First-principles data

We ran r²SCAN on HZO [No. 4] (remark: signs depend on the cell's orientation) and found that its piezoelectric stress constant (e34) is -0.30 C m⁻² and its piezoelectric stress constant (e36) is 0.03 C m⁻².
When CaGaO(BO₃) [No. 37] is calculated with r²SCAN (remark: signs depend on the cell's orientation), the piezoelectric stress constant (e15) is 0.07 C m⁻², the piezoelectric stress constant (e24) is 0.11 C m⁻², the piezoelectric stress constant (e31) is 0.30 C m⁻², the piezoelectric stress constant (e32) is 0.47 C m⁻² and the piezoelectric stress constant (e33) is 0.01 C m⁻².
We ran r²SCAN and HSE06 on KVP2S7 [C2] (remark: signs depend on the cell's orientation) and found that its piezoelectric stress constant (e34) is -0.05 C m⁻² and its piezoelectric stress constant (e36) is 0.24 C m⁻².
We ran r²SCAN+U and HSE06 on nickel vanadium oxide (NiV₃O₈) [No. 1] (remark: signs depend on the cell's orientation) and found that its piezoelectric stress constant (e31) is 0.61 C m⁻², its piezoelectric stress constant (e32) is 0.23 C m⁻², its piezoelectric stress constant (e33) is 1.09 C m⁻², its piezoelectric stress constant (e34) is -0.31 C m⁻², its piezoelectric stress constant (e35) is 0.06 C m⁻² and its piezoelectric stress constant (e36) is 0.17 C m⁻².
When magnesium cadmium selenide (Mg₃CdSe₄) [No. 215] is calculated with r²SCAN+rVV10 and r²SCAN (remark: signs depend on the cell's orientation), the piezoelectric stress constant (e14) is 0.24 C m⁻².